Calculated properties

Crystal & Space group & Case & Functional & Defect's formation energy in mid-gap, under the growth that favours it [eV] \\
\hline
CsLiMg2Te3 & P2221 & Sb on Te's site & the study of a defect (r2SCAN+rVV10, against HSE06's band edges, with one trapped carrier's self-interaction removed) & 0.15 \\